Simulation summary

PBEsol run on Lu2NiSi3 [P-6m2, #187] finished: unit cell volume (Z = 1) = 101.8 Å³, volume per atom = 16.97 Å³
vdW-DF2 run on Ta2PdSb3 [P-4m2, #115] finished: conventional cell volume = 136.4 Å³, number of atoms in the cell = 6
r2SCAN run on AgAlSnS4 [I-4, #82] finished: conventional cell volume (14 atoms) = 338.5 Å³, volume per atom = 24.18 Å³
r2SCAN run on MnFe2SnC [C2/m] finished: volume of the conventional unit cell (10 atoms) = 126.3 Å³
r2SCAN run on LuAl3(BO3)4 [R32, #155] finished: cell volume (hexagonal axes, 60 atoms) = 534.0 Å³, volume per atom = 8.900 Å³
HSEsol run on Cu2Al2Se3S [C2] finished: unit-cell volume (16 atoms) = 326.9 Å³
r2SCAN run on Nb4CN3 [P-6m2] finished: unit cell volume (Z = 1) = 88.00 Å³, volume per atom = 11.00 Å³
r2SCAN run on SmAg4Cd2 [I4/mmm] finished: unit cell volume = 283.6 Å³, number of formula units Z = 2
WC run on Mg3Zn2Sn [P4/mmm] finished: conventional cell volume (6 atoms) = 115.8 Å³, volume per atom = 19.30 Å³
r2SCAN+D3(BJ) run on Al6MoO12 [R-3, #148] finished: volume of the unit cell (hexagonal axes, 57 atoms) = 510.2 Å³
r2SCAN run on Ta3V7Si6 [P-62m, #189] finished: volume of the unit cell (Z = 1) = 222.4 Å³
PBE+D3 run on 9R-BaRuO3 [R-3m] finished: cell volume (hexagonal axes, Z = 9) = 618.8 Å³, volume per atom = 13.75 Å³